Computed values

With r2SCAN, we obtain for Zn6NbLi (Fm-3m, No. 225) a unit-cell volume of 476.5 Å³ and a number of atoms in the cell of 32.

With PBE+D3(BJ), we obtain for Sn3SiSe8 (P-3m1, No. 164) a volume of the conventional unit cell of 291.6 Å³, a number of formula units Z of 1 and a volume per atom of 24.30 Å³.

With r2SCAN, we obtain for Sn2Hf2PI (P4mm, No. 99) a volume of the conventional unit cell of 135.2 Å³, a number of atoms in the cell of 6 and a volume per atom of 22.54 Å³.

With MACE-MPA-0 (machine-learned potential), we obtain for Co6MnMo (P-6m2, No. 187) a volume of the conventional unit cell (Z = 1) of 91.39 Å³.

With r2SCAN, we obtain for InNi2Sc2 (P4/mbm, No. 127) a unit-cell volume of 168.8 Å³ and a number of formula units Z of 2.

With PET-OMAD-S (machine-learned potential), we obtain for LaNa2CsI6 (R3, No. 146) a cell volume (hexagonal axes, Z = 3) of 1308 Å³ and a volume per atom of 43.61 Å³.

With HSE12s+SOC, we obtain for Al3Cu2RhZr3 (P-62m, No. 189) a volume of the conventional unit cell (Z = 1) of 151.6 Å³.

Calculations on MgCa2O3 (P-3m1, No. 164) with ωB97X yield a unit-cell volume (Z = 1) of 75.24 Å³.

Calculations on TiScNCl2 (P3m1, No. 156) with r2SCAN+rVV10 yield a volume of the conventional unit cell of 79.95 Å³ and a number of formula units Z of 1.

With HSE06+D3, we obtain for KSbS2 (Cc) a cell volume V (16 atoms) of 417.9 Å³.

Calculations on SbGa2NAs2 (Imm2, No. 44) with LDA yield a cell volume (12 atoms) of 243.7 Å³.

Calculations on ordered Ba0.5Ca0.5Al2O4 (Imm2, No. 44) with r2SCAN yield a cell volume V (28 atoms) of 367.9 Å³.